compound	space group	case	theory	result	experiment
BaAlPaO<sub>5</sub>	C2/c	-	r2SCAN	E above hull 63 meV per atom; cohesive energy E<sub>c</sub> 6.80 eV/atom; density 6.08 g/cm³; energy of formation including the spin-orbit interaction -3.541 eV/atom	-
Cu3Au-type Mg<sub>3</sub>In	-	-	r2SCAN	transport spin polarization (negative if minority spins dominate) 0.00 %; smallest principal value of the plasma frequency tensor 7.79 eV; largest principal value of the plasma frequency tensor 7.79 eV; ρλ 9.7 10⁻¹⁶ Ω m²; minimum ρλ over the transport axes 9.7 10⁻¹⁶ Ω m²; ρ × λ (worst-case axis) 9.7 10⁻¹⁶ Ω m²	-
CoNi<sub>7</sub>	Fm-3m	-1.5% biaxial strain in the (001) plane	LDA	density of states N(E) averaged over approximately E<sub>F</sub> ± 0.2 eV 1.514 states/eV per atom; degree of spin polarisation around E<sub>F</sub> -79.16 %; highest spin moment of any atom 1.590 μB; strain-induced change in total energy 4.980 meV per atom; direction-averaged in-plane stress σ<sub>ip</sub> (positive for tension) -5.491 GPa	-
CsCl-type TbCd	-	-	r2SCAN	average QTAIM charge of Tb 1.35 e; average QTAIM charge of Cd -1.35 e	-
WAg(110) surface	Cmme	10.3 Å film	r2SCAN+D3(BJ)-ATM	density of states N(E) averaged over approximately E<sub>F</sub> ± 0.2 eV 0.552 states/eV per atom	-
Sc<sub>4</sub>Rh<sub>2</sub>PdIn	R-3m	-	r2SCAN	reflectance dip wavelength 480 nm; dip reflectivity R<sub>dip</sub> 31 %	-
pyrite-type manganese ditelluride	-	-	OFR2	spin moment at the Mn site 3.56 μB	ordered moment 5 μB (pyrite, for Mn)
Hf<sub>6</sub>Co<sub>4</sub>Si<sub>3</sub>Ge<sub>3</sub>	Amm2	-	LDA	density of states N(E) averaged over approximately E<sub>F</sub> ± 0.4 eV 0.737 states/eV per atom	-
HfInS2	R-3m	-	PET-OMat-S (machine-learned potential)	E<sub>form</sub> -1.16 eV/atom	-
face-centered cubic elemental lead	-	-	r2SCAN	G (polycrystalline average) 10.8 GPa; isotropic Young's modulus 29.9 GPa; isotropic transverse contraction ratio 0.388; c<sub>11</sub> 51.5 GPa; c<sub>12</sub> 40.8 GPa; c<sub>13</sub> 40.8 GPa	shear modulus 5.39 GPa (fcc), Young's modulus 15.89 GPa, Poisson's ratio 0.45 (298 K), C11 47.6 GPa (single crystal, 298 K), C12 40.9 GPa (fcc, single crystal, 298 K)
Sr<sub>3</sub>Sc<sub>2</sub>O<sub>6</sub>	Cmcm	-	HSE06	E<sub>form</sub> -3.19 eV/atom	-
Fe2Cu2Al3	Cmmm	-	r2SCAN	ρ × λ (worst axis) 27.9 ×10⁻¹⁶ Ω m²	-